DFT results

Calculations on K3GeO3NH2 (P-1, triclinic) (at 300 kelvin) with DFT (r2SCAN) yield a cubic anharmonic force as a percentage of the harmonic force at classical thermal displacements of 20, a percent of heat-carrying phonon scattering due to four-phonon processes of 14 and a Wigner coherence term as a percentage of total κL of 33.
Calculations on Cr (110) on Si-ended La2SiO5 (010) (X1 oxyorthosilicate structure) with r2SCAN+rVV10 (remark: the interface didn't stay intact; this method failed a lab check: a work of adhesion's change between two substrates) yield an interfacial cleavage energy of 1.42 J m-2, a W_adh (upper limit 2 × metal surface energy) of 1.42 J m-2 and a wetting angle of 123 degrees.
Calculations on Ta3O7F (Cmm2, orthorhombic) with hybrid DFT (HSE06) yield a calculated energy band gap of 3.89 eV.
Calculations on Ag3Pt (Pm-3m, cubic) (uniaxial strain ε = +1% along [111]) with HSEsol yield a lowest zone-center optical phonon frequency (negative if imaginary) of 116.1 cm⁻¹.
Calculations on a RuB2 (001)/Ba2PbO4 (110) stack with r2SCAN+rVV10 (remark: this method failed a lab check: work of separation) yield a work of separation (WoS) of 2.29 J m-2.
Calculations on the IrSrTeO6 (10-11) surface (P312, trigonal) (outermost layer O, subsurface O and Te) with DFT (r2SCAN) yield a work function φ of 5.17 eV.
Calculations on UAgYS4 (Imma, orthorhombic) with r2SCAN+rVV10 yield a DOS at EF with SOC of 0.11 per eV per atom.
Calculations on the (110) surface of half-Heusler HfPtPb (F-43m) (4.5 Å film) with TASK yield a surface ionization energy of 3.55 eV.
Calculations on Al2Pt3Nb (P4/mmm, tetragonal) with DFT (r2SCAN) yield a dNN(Pt–Al) of 2.63 Å and a dNN(Nb–Nb) of 2.83 Å.
Calculations on a Sc(Mg) center in magnesite (MgCO3) with r2SCAN with HSE06 band edges yield a charge-state transition level (+/0) referenced to the VBM of 5.65 eV, a charge-state transition level (+/0) under the CBM of 1.52 eV, a charge-state transition level (0/-) referenced to the VBM of 5.77 eV, a charge-state transition level (0/-) under the CBM of 1.40 eV and a charge-state transition level (-/2-) referenced to the VBM of 6.90 eV.
With DFT (r2SCAN), we obtain for AuCuY (P-6m2, hexagonal) (remark: metallic, and in good metals electrons carry most of the heat) a Pugh's ductility index (B/G) of 4.58, a longitudinal sound velocity vL of 3.59 km s⁻¹, a shear wave velocity of 1.48 km s⁻¹, an average sound velocity of 1.67 km s⁻¹, a Debye temperature (ΘD) of 184 K and a minimum lattice thermal conductivity of 0.49 W m⁻¹ K⁻¹.
Calculations on W2Zr3 (I4/mmm, tetragonal) with DFT (PBEsol) yield a single-crystal elastic constant C33 of 173.9 GPa, a single-crystal elastic constant C44 of 30.05 GPa, a Poisson's ratio (Hill) of 0.375, a polycrystalline longitudinal elastic wave velocity vl of 4.057 km s⁻¹, an aggregate shear-wave velocity VS of 1.816 km s⁻¹ and a Debye temperature from elastic constants of 228.3 K.
With MACE-MPA-0 (machine-learned potential), we obtain for ZnScMg2 (P4mm, tetragonal) a lowest zone-center optical phonon frequency (negative if imaginary) of 130.6 cm⁻¹.
With DFT (r2SCAN), we obtain for Sn4Au3AgBa2 (P-4m2, tetragonal) a N(EF) of 0.41 per eV per atom.
Calculations on GaMoF6 (R-3) with r2SCAN+U and HSE06 yield a static dielectric constant κ of 5.2.
With r2SCAN+rVV10, we obtain for a SrBi2Ta2O9 (100)/tetragonal ZrO2 (001) stack a work of separation (WoS) of 2.00 J m-2, a smallest cross-interface atomic separation of 2.15 Å and an interfacial dipole shift of 0.15 eV.
Calculations on In4ScLiS8 (R3m, rhombohedral) with hybrid DFT (HSE06) yield a calculated energy band gap of 1.85 eV.
Calculations on Mn3Cs2S4 (Ibam, orthorhombic) (at 300 kelvin) with r2SCAN+rVV10 yield a median free path of the heat carriers of 26 nm, a median heat-carrier speed of 1.9 km s⁻¹ and a median τ of heat-carrying phonons of 13 ps.
Calculations on RhMgBi2O6 (P21/c, monoclinic) with DFT (r2SCAN) yield an O 2p PDOS per atom integrated over occupied states of 5.0 and an occupied O 2p band center relative to the Fermi level of -3.66 eV.
Calculations on SrFe3(CO3)4 (R3) with r2SCAN+U (remark: without LO-TO splitting) yield a highest optical phonon frequency at Γ of 1504 cm⁻¹.
Calculations on SnTi3 (Pm-3m, cubic) (+1% strain along [111], no Poisson relaxation) with HSEsol yield a lowest zone-center optical phonon frequency (negative if imaginary) of 127.4 cm⁻¹.
With Boltzmann equation in r2SCAN+rVV10, we obtain for ZnCd2Te3 (Cc, monoclinic) a coherence fraction κC/(κP + κC) at 300 K from r2SCAN BTE calculations of 3.00 %, a κL,max/κL,min at 300 K (r2SCAN, BTE) of 1.12, a minimum principal component of κph(300 K) from the BTE at the r²SCAN level of 3.79 W m⁻¹ K⁻¹, a mean fractional phonon linewidth at T = 300 K from r²SCAN Boltzmann transport calculations of 1.90 % and an average κ_lat (r2SCAN+vdW, 300 K) of 3.95 W m⁻¹ K⁻¹.
With DFT (r2SCAN), we obtain for AgBa4Ge3 (Pmm2, orthorhombic) a net magnetization of 0.033 T and a spin polarization P at the Fermi energy of -12 %.
Calculations on Al2Ru3Si3 (P-1, triclinic) with r2SCAN + spin-orbit coupling (remark: The undoped crystal's own electrons and holes change the coefficient by 10 μV/K or more up to 10¹⁸ per cm³ at 300 K, up to 10¹⁹ at 600 K and up to 10²⁰ at 900 K, and the second set's often at heavier doping and lower temperature too. Those values hang on the gap, and on giving electrons and holes the same relaxation time. HSE06 gives these bands a gap of 0.60 eV) yield an intrinsic σ/τ at 300 K of 0.040 ×10¹⁸ per Ω m s, an intrinsic σ/τ at 600 K of 0.77 ×10¹⁸ per Ω m s and an intrinsic σ/τ at 900 K of 2.8 ×10¹⁸ per Ω m s.
Calculations on Cd4TeSe3 (R3m, rhombohedral) with r2SCAN+rVV10 yield a mean onsite force constant of the cadmium atoms of 86 N/m, a mean onsite force constant of the tellurium atoms of 119 N/m and a mean onsite force constant of the selenium atoms of 110 N/m.
Calculations on Ta2La3P2N4 (I4/mmm, tetragonal) with DFT (r2SCAN) yield a R(450 nm) of 37 %, a R(550 nm) of 41 %, a R(633 nm) of 38 % and a R(650 nm) of 38 %.
With DFT (r2SCAN), we obtain for K3HSe2O8 (C2/c, monoclinic) a second-order elastic constant C46 of 3.8 GPa.
With DFT (r2SCAN), we obtain for Pt2Zr3 (P4/mbm, tetragonal) (remark: elastically unstable) a second-order elastic constant C11 of 156 GPa, a second-order elastic constant C12 of 208 GPa, a second-order elastic constant C13 of 131 GPa, a second-order elastic constant C33 of 202 GPa, a second-order elastic constant C44 of 57.9 GPa and a second-order elastic constant C66 of 54.3 GPa.
Calculations on SbPoCl (P3m1, trigonal) with hybrid DFT (HSE06) yield a calculated smallest direct gap of 0.90 eV, a calculated band gap with SOC of 0.25 eV and a calculated smallest direct gap including spin–orbit coupling (SOC) of 0.25 eV.
With DFT (r2SCAN), we obtain for CoMnTi2 (P4/mmm, tetragonal) an electric field gradient (EFG) Vzz at titanium nuclei of 1.19 ×10²¹ V/m², a (Vxx − Vyy)/Vzz at the Ti site of 0.49, a Ti NQCC (absolute value) of 7.10 MHz, a maximum titanium nuclear quadrupole resonance (NQR) frequency of 1.48 MHz, an electric field gradient (EFG) Vzz at manganese nuclei of -2.96 ×10²¹ V/m² and a (Vxx − Vyy)/Vzz at the Mn site of 0.00.
Calculations on anti-ThCr2Si2-type BiGd2O2 with DFT (r2SCAN) yield an atomic volume of 20.8 Å3/atom.
Calculations on the Al4Mo2Zr (112) surface (I4/mmm, tetragonal) with DFT (r2SCAN) yield a work function φ of 4.37 eV.